{"compound": "Nb2WMn", "space_group": "P4/mmm, #123", "method": "r²SCAN", "states at Fermi level with spin-orbit coupling [per eV per atom]": 0.53, "cohesive energy with spin-orbit coupling [eV/atom]": 5.85}
{"compound": "Ba2Pd6BAs", "space_group": "R-3m, #166", "method": "r²SCAN", "bulk modulus [GPa]": 96}
{"compound": "CaMg2Bi2", "space_group": "P-3m1, #164", "system": "pressure: 1 GPa", "method": "HSE", "calculated smallest direct gap [eV]": 1.178}
{"compound": "BiAuSnTe3", "space_group": "P21/m, #11", "method": "r²SCAN shifted to the HSE06 gap+SOC", "calculated onset above band gap [eV]": 0.22, "onset of direct absorption at 10 per μm [eV]": 0.94, "direct absorption at 589 nm [per μm]": 68, "efficiency of an ideal solar cell 0.5 μm thick by direct absorption [%]": 18.0}
{"compound": "ZrTa3Si2", "space_group": "Fmm2, #42", "method": "r²SCAN", "states at Fermi level with spin-orbit coupling [per eV per atom]": 0.57, "cohesive energy with spin-orbit coupling [eV/atom]": 6.88}
{"compound": "IrPtCuGa", "space_group": "F-43m, #216", "method": "r²SCAN", "volume [Å³ per atom]": 13.6}
{"compound": "lutetium oxyselenide(11-20)", "space_group": "P63/mmc, #194", "system": "3.7 Å thick film", "method": "HSE", "calculated band gap [eV]": 3.58}
{"compound": "Ti2ZnAl", "space_group": "P4/mmm, #123", "method": "r²SCAN+SOC", "density of states within about 0.2 eV of the Fermi level [states/eV per atom]": 0.882, "mean Fermi velocity [10⁵ m/s]": 3.021}